Task: estimate the r²SCAN result for HfTi5Pt6 [Cmmm].
Answer: volume 16 A^3/atom

Q: What does r²SCAN give for Rh3Pt2Ni [P3m1] (remark: not the ground state)?
A: The magnetic moment is 0.8 μ_B/atom.

Task: estimate the r2SCAN + spin-orbit coupling result for BaCaMgAsP [Cmc21] (remark: The undoped crystal's own electrons and holes change the coefficient by 10 μV/K or more up to 10¹⁸ per cm³ at 900 K, and the second set's often at heavier doping and lower temperature too. Those values hang on the gap, and on giving electrons and holes the same relaxation time. r2SCAN usually makes a gap too narrow. HSE06 gives these bands a gap of 1.29 eV).
Answer: thermopower of the undoped material at 600 K assuming DOS-proportional scattering -458 μV K⁻¹ and thermopower of the undoped material at 900 K assuming DOS-proportional scattering -359 μV K⁻¹

Task: estimate the r2SCAN+rVV10 result for Zr-Hf-O-N glass (cation ratio Zr:Hf = 66:34, N/(N+O) = 0.4) (remark: a learned potential made the glass).
Answer: dens. 7.008 g/cm3, Young's modulus of elasticity 144 GPa, avg. CN of cations 6.04, mean nearest-neighbour bond distance 2.152 Å and formation energy -2.83 eV atom⁻¹

Task: estimate the SOGGA result for Sc5Si3 [P63/mcm].
Answer: mean density of states in a window of roughly ±0.4 eV centred on EF 0.702 states/eV per atom

Q: What does r²SCAN give for the (10-11) surface of ZnMoN2 [P63mc] (ending in Mo over N)?
A: The electron work function is 4.5 eV.

Q: What does HSE06 give for a F–Ti defect pair (F(i)–Ti(Si)) in 4H-SiC?
A: The metastable (0/1+) CTL above the VBM is 2.42 eV, the metastable (0/1+) CTL below the CBM is 0.72 eV, the metastable (1-/0) CTL above the VBM is 0.09 eV and the metastable (1-/0) CTL below the CBM is 3.05 eV.

Task: estimate the r2SCAN+rVV10 result for C3O2 [I-4m2] (no spin).
Answer: volume 7 A^3/atom

Q: What does HSE06 give for Fe3Al [Fm-3m] (remark: doubtful: the run may have ended in a false, metastable or unconverged electronic or spin state; without LO-TO splitting)?
A: The top zone-centre optical mode is 295 cm⁻¹.

Task: estimate the PBEsol result for Na2PtS2 [Immm].
Answer: directional harmonic mean hole mass ⟨1/mh*⟩⁻¹ 1.089 m0

Task: estimate the an independent-particle absorption spectrum (r2SCAN, shifted to HSE06's gap) result for bixbyite Sc2O3 (gap: HSE06, wavelength: 589, thickness: 500).
Answer: calculated optical absorption edge minus bandgap 0.56 eV, n(589 nm) 2.01 and optical anisotropy Δn (589 nm) 0.000
Experiment gives it a refractive index of 1.9943 (cubic, at 589 nm).

Q: What does r2SCAN+rVV10 with HSE06 band edges give for Cd vacancy in CdZnTe2 [P-4m2]?
A: The number of unpaired electrons (q = 0) is 0.00, the number of unpaired electrons (q = -1) is 1 and the number of unpaired electrons (q = -2) is 0.00.

Task: estimate the r2SCAN + spin-orbit coupling result for electrons in Ba4O3 [P-43m] (remark: The undoped crystal's own electrons and holes change the coefficient by 10 μV/K or more up to 10¹⁸ per cm³ at 300 K, up to 10¹⁹ at 600 K and up to 10²⁰ at 900 K, and the second set's often at heavier doping and lower temperature too. Those values hang on the gap, and on giving electrons and holes the same relaxation time. r2SCAN usually makes a gap too narrow. HSE06 gives these bands a gap of 0.46 eV).
Answer: thermopower at 900 K for a doping level of 1e+18 cm⁻³ -29 μV K⁻¹, thermopower at 900 K for a doping level of 1e+19 cm⁻³ -60 μV K⁻¹, thermopower at 900 K for a doping level of 1e+20 cm⁻³ -210 μV K⁻¹ and thermopower at 900 K for a doping level of 1e+21 cm⁻³ -102 μV K⁻¹

Q: What does PBEsol give for LuAu4 [I4/m]?
A: The formation energy per atom is -0.6 eV atom⁻¹.

Task: estimate the r2SCAN+rVV10 result for C20H14CdN16S2 [P-1].
Answer: shortest C–H bond length 1.07 Å, shortest C–N bond length 1.18 Å, shortest C–S bond length 1.62 Å and shortest Cd–N bond length 2.29 Å

Task: estimate the r²SCAN result for Tl3NpV2S6 [C2/m].
Answer: magnetic moment at the Np site 3.16 μ_B

Task: estimate the r²SCAN result for Fe2Pd6Pt [P21/c].
Answer: μ_0M_s 0.78 T and spin polarization ratio at the Fermi level -57 %

Task: estimate the r²SCAN result for V6IrPt [Pm-3].
Answer: mean Bader charge on vanadium atoms 0.79 e, mean Bader charge on iridium atoms -2.43 e and mean Bader charge on platinum atoms -2.30 e

Q: What does r2SCAN+rVV10 give for the Al4PAs2Sb(100) surface [I-42m] (14.4 Å thick film) (remark: doubtful: it includes the strain energy of another functional's geometry)?
A: The specific surface energy is 1.3 J/m2.

Task: estimate the r2SCAN's bands fitted to HSE06's (with spin-orbit coupling) result for Sn6Ge7Te10S3 [R3] (temperature: 300, bands: hse06, carriers: holes, doping: 19).
Answer: HSE06+SOC band gap of the bands used 0.68 eV

Q: What does r²SCAN give for Na2S2O8 [P-1]?
A: The centroid of the Na-projected phonon DOS is 166 cm⁻¹, the centroid of the S-projected phonon DOS is 674 cm⁻¹ and the centroid of the O-projected phonon DOS is 506 cm⁻¹.

Q: What does r2SCAN+SOC give for Ti3Pt2Si [P4/mmm]?
A: The volume is 15 A^3/atom.

Q: What does r²SCAN give for Mn3Al5 [I4/mmm]?
A: The B0 is 99 GPa.

Q: What does r2SCAN+rVV10 give for C6H4IN3 [Cmce]?
A: The number of 5p electrons per iodine atom in filled states is 4.7 and the centre of gravity of the occupied I 5p states with respect to the top of the valence band is -2.80 eV.